First-principles data

intermetallic Hf2NiPd in C2/m, no. 12 by DFT-r2SCAN => Fermi-level DOS including spin-orbit effects 0.55 per eV per atom
intermetallic SrPt2Ga5 in Immm, no. 71 by DFT-r2SCAN => Fermi-level DOS including spin-orbit effects 0.27 per eV per atom
YSc3Au2 in Pmc21 by DFT-r2SCAN => Fermi-level DOS including spin-orbit effects 0.57 per eV per atom
Ca2AuGeSi2 in Fmmm, no. 69 by DFT-r2SCAN => Fermi-level DOS including spin-orbit effects 0.12 per eV per atom
intermetallic ErAu3Al7 in R-3c, no. 167 by DFT-r2SCAN => Fermi-level DOS including spin-orbit effects 0.18 per eV per atom
strontium rhodium bismuth antimonide (Sr2Rh4Bi3Sb) in P-4m2, no. 115 by DFT-r2SCAN => Fermi-level DOS including spin-orbit effects 0.54 per eV per atom
manganese palladium antimonide (MnPd8Sb2) in Imm2, no. 44 by DFT-r2SCAN => Fermi-level DOS including spin-orbit effects 0.45 per eV per atom
NbFePt6 in P4/mmm by DFT-r2SCAN => Fermi-level DOS including spin-orbit effects 0.47 per eV per atom, cohesive energy E_c including the spin-orbit interaction 5.72 eV atom⁻¹
intermetallic Sr2PdAu4Sn3 in P-4m2, no. 115 by DFT-r2SCAN => Fermi-level DOS including spin-orbit effects 0.42 per eV per atom
protactinium technetium oxide (PaTcO5) in C2/c, no. 15 by DFT-r2SCAN => Fermi-level DOS including spin-orbit effects 0.30 per eV per atom
intermetallic Fe3Ir3Ga2 in Pmmm, no. 47 by DFT-r2SCAN => Fermi-level DOS including spin-orbit effects 0.40 per eV per atom
intermetallic NbRh4Pt4 in I4/mmm, no. 139 by DFT-r2SCAN => Fermi-level DOS including spin-orbit effects 0.79 per eV per atom, cohesive energy E_c including the spin-orbit interaction 5.70 eV atom⁻¹
CoNi2Sb6 in P-31m by DFT-r2SCAN => Fermi-level DOS including spin-orbit effects 0.27 per eV per atom
thallium cadmium cobalt bromide (TlCdCo2Br8) in P-1, no. 2 by r2SCAN+U+rVV10 => Fermi-level DOS including spin-orbit effects 0.27 per eV per atom
intermetallic Pd5InBi2 in I4/mmm, no. 139 by DFT-r2SCAN => Fermi-level DOS including spin-orbit effects 0.34 per eV per atom
SrMg2Au2Zn2 in R-3m by DFT-r2SCAN => Fermi-level DOS including spin-orbit effects 0.47 per eV per atom
Ca2MnIr2 in C2/c by DFT-r2SCAN => Fermi-level DOS including spin-orbit effects 0.66 per eV per atom, cohesive energy E_c including the spin-orbit interaction 4.46 eV atom⁻¹
Mn8PoO16 in P-1, no. 2 by r2SCAN+U => Fermi-level DOS including spin-orbit effects 0.09 per eV per atom
niobium telluride (Nb5Te8) in P312, no. 149 by r2SCAN+rVV10 => Fermi-level DOS including spin-orbit effects 0.31 per eV per atom
thallium silver cadmium fluoride (TlAgCd2F8) in Pmmm, no. 47 by DFT-r2SCAN => Fermi-level DOS including spin-orbit effects 0.13 per eV per atom
NpAsTe in P21/m by r2SCAN+rVV10 => Fermi-level DOS including spin-orbit effects 0.30 per eV per atom
intermetallic CoNiRhPt in I-4m2, no. 119 by DFT-r2SCAN => Fermi-level DOS including spin-orbit effects 0.63 per eV per atom, cohesive energy E_c including the spin-orbit interaction 4.99 eV atom⁻¹
rubidium neptunium iridium oxide (Rb2NpIr3O12) in R-3m, no. 166 by DFT-r2SCAN => Fermi-level DOS including spin-orbit effects 0.40 per eV per atom
zinc nickel manganese telluride (ZnNiMnTe3) in P21/m, no. 11 by r2SCAN+rVV10 => Fermi-level DOS including spin-orbit effects 0.35 per eV per atom
lithium tantalum hydride (LiTa2H6) in C2/m, no. 12 by DFT-r2SCAN => Fermi-level DOS including spin-orbit effects 0.26 per eV per atom, cohesive energy E_c including the spin-orbit interaction 3.64 eV atom⁻¹
MgTi2Pt2CuZn2 in P-4m2, no. 115 by DFT-r2SCAN => Fermi-level DOS including spin-orbit effects 0.54 per eV per atom, cohesive energy E_c including the spin-orbit interaction 4.07 eV atom⁻¹
calcium palladium tin phosphide (CaPd4SnP2) in P4/mmm, no. 123 by DFT-r2SCAN => Fermi-level DOS including spin-orbit effects 0.39 per eV per atom
KAu4Sn2 in I-4c2 by DFT-r2SCAN => Fermi-level DOS including spin-orbit effects 0.30 per eV per atom
Cu2Au3 in Immm by DFT-r2SCAN => Fermi-level DOS including spin-orbit effects 0.28 per eV per atom
ruthenium tantalum sulfide (RuTa3S8) in Imm2, no. 44 by r2SCAN+rVV10 => Fermi-level DOS including spin-orbit effects 0.23 per eV per atom, cohesive energy E_c including the spin-orbit interaction 5.59 eV atom⁻¹
intermetallic Sr6IrAu3 in P21/c, no. 14 by DFT-r2SCAN => Fermi-level DOS including spin-orbit effects 0.42 per eV per atom
AuSnGeTe3 in P21/m, no. 11 by r2SCAN+rVV10 => Fermi-level DOS including spin-orbit effects 0.35 per eV per atom